Simulation summary

PET-OMat-S (machine-learned potential) predicts that La4CoTe2 (lanthanum cobalt telluride) in #139 has a unit cell volume (14 atoms) of 434.1 Å³.
MACE-MPA-0 (machine-learned potential) predicts that B3 In1 P4 in #115 has a cell volume V of 115.2 Å³ and a number of formula units Z of 1.
GGA-PBEsol gives Sc3In2Ga3BAl3N12 in P3 a unit cell volume of 284.1 Å³ and a number of formula units Z of 1.
PET-OMat-S (machine-learned potential) predicts that half-Heusler TiRhSb has a volume of the unit cell of 232.5 Å³ and a number of formula units Z of 4.
GGA-PBEsol predicts that Cd3 O12 Se4 Zn1 in #2 has a unit cell volume of 259.1 Å³, a number of atoms in the cell of 20 and a volume per atom of 12.95 Å³.
r²SCAN predicts that γ-titanium monoaluminide in #123 has a unit cell volume of 32.12 Å³ and a number of atoms in the cell of 2.
r²SCAN gives MgZn3O4 in R-3m a volume of the conventional unit cell (hexagonal axes) of 231.5 Å³ and a number of formula units Z of 3.
r²SCAN+rVV10 predicts that Ba2Sr3O5 (barium strontium oxide) in #139 has a unit cell volume (20 atoms) of 373.4 Å³.
MACE-MPA-0 (machine-learned potential) predicts that bismuth orthoniobate in #88 has a unit cell volume of 330.5 Å³, a number of formula units Z of 4 and a volume per atom of 13.77 Å³.
PBEsol+D3(BJ) gives Ba1 Ca1 O1 S1 in #186 a volume of the conventional unit cell of 196.2 Å³ and a number of formula units Z of 2.
HISS predicts that Cr4Cd2CAs in P-3m1 (remark: not the ground state; doubtful) has a cell volume (8 atoms) of 106.6 Å³.
CHGNet 0.3.0 (machine-learned potential) gives Cs2WOBr5 in I4mm a unit cell volume of 674.6 Å³ and a number of formula units Z of 2.